First-principles data

## Pt2GeSi (Pmc21)
PET-MAD-S 1.6 (machine-learned potential) results
cell volume: 126.4 Å³
number of formula units Z: 2

## delta1-MoN
PET-MAD-S 1.6 (machine-learned potential) results
unit cell volume (Z = 1): 20.19 Å³

## CsVI3 (P6_3/mmc, no. 194)
r2SCAN+U results
cell volume (Z = 2): 405.6 Å³

## PbBrI (P-62m)
r2SCAN results
conventional cell volume (9 atoms): 294.6 Å³
volume per atom: 32.74 Å³

## Ta2SiGe (Pmmm, no. 47)
PBE results
unit cell volume: 65.83 Å³
number of formula units Z: 1

## TaP2 (P6/mmm, no. 191)
PET-MAD-S 1.6 (machine-learned potential) results
remark: doubtful: it relaxed to a cell whose proportions differ from the given one's by over 8%
unit cell volume (Z = 1): 44.41 Å³

## MnFe3 (P4/mmm, no. 123)
PBEsol results
cell volume V (4 atoms): 42.97 Å³
volume per atom: 10.74 Å³

## NbVPt3Zn (I4/mmm, no. 139)
SevenNet-0 (machine-learned potential) results
volume of the unit cell (24 atoms): 372.0 Å³

## CaPb7Ti12O32 (Cm, no. 8)
HSE06+D3 results
unit-cell volume (Z = 2): 1367 Å³

## Ca4N2S (Pnma, no. 62)
r2SCAN+rVV10 results
unit cell volume (Z = 4): 513.5 Å³
volume per atom: 18.34 Å³

## InBiCl6 (P312)
vdW-DF results
cell volume V (Z = 1): 240.3 Å³

## Pt3Sb2 (Ibam, no. 72)
r2SCAN+D4 results
volume of the unit cell (Z = 4): 382.0 Å³

## Lu3S4 (C2/m)
PBEsol results
cell volume (14 atoms): 302.1 Å³
volume per atom: 21.58 Å³

## IrPt6ZnSi4 (P-43m, no. 215)
OFR2 results
volume of the unit cell (Z = 1): 182.8 Å³

## WIr3O8 (P2/m)
PET-OMat-S (machine-learned potential) results
volume of the unit cell: 135.1 Å³
number of formula units Z: 1

## Rh2ZnIn (P4/mmm, no. 123)
HSE03 results
unit-cell volume: 59.51 Å³
number of formula units Z: 1
volume per atom: 14.88 Å³